Simulation summary

We ran DFT (r2SCAN) on hexagonal Sc4C2TeSe (No. 187) and found that its N(EF) including spin-orbit coupling is 0.19 per eV per atom.

When interstitial F in Sc2CF2 (P-3m1) (in the growth that favours it most) is calculated with r2SCAN+rVV10 with HSE06 band edges (remark: further charges may be stable), the E_form at the VBM (q = +1) is 2.44 eV and the E_form at the VBM (q = -1) is 2.97 eV.

When RuCo2Ni2 (R-3m) is calculated with DFT (LDA) (remark: doubtful: it includes the strain energy of another functional's geometry), the enthalpy of formation is 0.14 eV/atom.

When rhombohedral Sc3AlO6 (No. 148) is calculated with DFT (r2SCAN), the εs is 13.2.

When V4MnFe3 (P4/mmm) is calculated with DFT (r2SCAN), the shear elastic modulus is 93 GPa and the E is 224 GPa.

We ran r2SCAN+rVV10 on triclinic C2H10N2Nd2O16S4 (No. 2) and found that its 11 component of the elastic stiffness tensor in Voigt notation is 99.0 GPa, its 12 component of the elastic stiffness tensor in Voigt notation is 31.1 GPa, its 13 component of the elastic stiffness tensor in Voigt notation is 34.0 GPa, its 22 component of the elastic stiffness tensor in Voigt notation is 92.0 GPa, its 23 component of the elastic stiffness tensor in Voigt notation is 30.0 GPa and its 33 component of the elastic stiffness tensor in Voigt notation is 64.1 GPa.

When the (01-2) triclinic Bi3VO7 surface (No. 2) is calculated with r2SCAN+rVV10 (remark: perhaps lowered by a distortion), the γ_surf is 0.65 J/m2.

We ran DFT (r2SCAN) on triclinic AgH3C5O3S (No. 2) (for T = 300 K) and found that its median vg (heat carriers) is 1.7 km/s and its median lifetime of heat-carrying phonons is 8.3 ps.